crystal, functional, remark, result
Pm-3m TlBr(100) on P4mm PbTiO3(100), r²SCAN+rVV10 with HSE06 band edges, -, barrier height for holes going from the film to the substrate 0.37 eV; barrier height for electrons going from the substrate to the film -0.64 eV
La4Ti3O12 (10-14)/orthorhombic perovskite barium titanate (100) interface, r²SCAN+rVV10 with HSE06 band edges, -, barrier height for holes going from the film to the substrate 0.04 eV; barrier height for electrons going from the substrate to the film 1.02 eV
magnesium silicon nitride (100)/germanium (100) interface, r²SCAN+rVV10 with HSE06 band edges, -, barrier height for holes going from the film to the substrate -2.10 eV; barrier height for electrons going from the substrate to the film 2.82 eV
zinc selenide (110)/InGaP2 (100) [zincblende (110)] interface, r²SCAN+rVV10 with HSE06 band edges, not checked against measurements, barrier height for holes going from the film to the substrate -0.56 eV; barrier height for electrons going from the substrate to the film 0.00 eV
Pm-3m LaAlO3(100) on P63mc MgTe(11-20), r²SCAN+rVV10 with HSE06 band edges, -, barrier height for holes going from the film to the substrate -0.636 eV; barrier height for electrons going from the substrate to the film 1.12 eV
indium arsenide (110)/calcium metaborate (001) interface, r²SCAN+rVV10 with HSE06 band edges, -, barrier height for holes going from the film to the substrate 3.10 eV; barrier height for electrons going from the substrate to the film -3.83 eV
Fd-3m Ge(100) on I41/a BaMoO4(001), r²SCAN+rVV10 with HSE06 band edges, -, barrier height for holes going from the film to the substrate 4.97 eV; barrier height for electrons going from the substrate to the film 0.112 eV
tristrontium silicate (101)/bismuth selenide (0001) interface, r²SCAN+rVV10 with HSE06 band edges, -, barrier height for holes going from the film to the substrate -1.20 eV
K2MgH4 (001)/barium stannate (100) interface, r²SCAN+rVV10 with HSE06 band edges, -, barrier height for holes going from the film to the substrate 0.219 eV; barrier height for electrons going from the substrate to the film 2.24 eV
copper(I) bromide (110)/zinc selenide (110) interface, r²SCAN+rVV10 with HSE06 band edges, -, barrier height for holes going from the film to the substrate 0.369 eV; barrier height for electrons going from the substrate to the film 0.215 eV
I-42d CuInS2(110) on F-43m BeTe(110), r²SCAN+rVV10 with HSE06 band edges, -, barrier height for holes going from the film to the substrate -0.423 eV; barrier height for electrons going from the substrate to the film -1.62 eV
tetragonal lead titanate (100)/gallium arsenide (110) interface, r²SCAN+rVV10 with HSE06 band edges, -, barrier height for holes going from the film to the substrate -1.40 eV; barrier height for electrons going from the substrate to the film 0.155 eV
Bi2MoO6 (100)/zinc selenide (110) interface, r²SCAN+rVV10 with HSE06 band edges, -, barrier height for holes going from the film to the substrate -1.81 eV; barrier height for electrons going from the substrate to the film -1.11 eV
lead zirconate (001)/magnesium germanium arsenide (001) interface, r²SCAN+rVV10 with HSE06 band edges, -, barrier height for holes going from the film to the substrate -1.91 eV; barrier height for electrons going from the substrate to the film 0.107 eV
F-43m BN(100) on I4/mmm Rb2HgO2(001), r²SCAN+rVV10 with HSE06 band edges, -, barrier height for holes going from the film to the substrate 0.52 eV; barrier height for electrons going from the substrate to the film 2.92 eV
germanium (100)/SrN2O6 (100) interface, r²SCAN+rVV10 with HSE06 band edges, -, barrier height for holes going from the film to the substrate 5.24 eV; barrier height for electrons going from the substrate to the film 0.13 eV